orthorhombic antimony triselenide in Pnma
functional: r2SCAN+rVV10
thermal expansion at 300 K (a): 12.4 ppm/K
thermal expansion at 300 K (b): 16.6 ppm/K
thermal expansion at 300 K (c): 17.1 ppm/K

B27 titanium monosilicide
functional: r2SCAN
thermal expansion at 300 K (a): 9.4 ppm/K
thermal expansion at 300 K (b): 7.6 ppm/K
thermal expansion at 300 K (c): 6.7 ppm/K
expt.: linear thermal expansion coefficient = 8.8 10⁻⁶/K (293 to 643 K)

sanbornite (barium disilicate)
functional: r2SCAN
thermal expansion at 300 K (a): 11.9 ppm/K
thermal expansion at 300 K (b): 7.9 ppm/K
thermal expansion at 300 K (c): 16.2 ppm/K
expt.: linear thermal expansion coefficient = 14.1 10⁻⁶/K

Ca5Ga3 in I4/mcm
functional: r2SCAN
thermal expansion at 300 K (a): 14.1 ppm/K
thermal expansion at 300 K (b): 14.1 ppm/K
thermal expansion at 300 K (c): 26.0 ppm/K

Zr5NiSb3 in P63/mcm
functional: r2SCAN
thermal expansion at 300 K (a): 6.5 ppm/K
thermal expansion at 300 K (b): 6.5 ppm/K
thermal expansion at 300 K (c): 16.9 ppm/K

Ba2CuO3 in Immm
functional: r2SCAN
thermal expansion at 300 K (a): 11.4 ppm/K
thermal expansion at 300 K (b): 19.2 ppm/K
thermal expansion at 300 K (c): 7.6 ppm/K

Ag3Ga2AlSe6 in I-4
functional: r2SCAN
thermal expansion at 300 K (a): 12.5 ppm/K
thermal expansion at 300 K (b): 12.5 ppm/K
thermal expansion at 300 K (c): -6.5 ppm/K

Hf3AlN in Cmcm
functional: r2SCAN
thermal expansion at 300 K (a): 4.2 ppm/K
thermal expansion at 300 K (b): 9.6 ppm/K
thermal expansion at 300 K (c): 6.8 ppm/K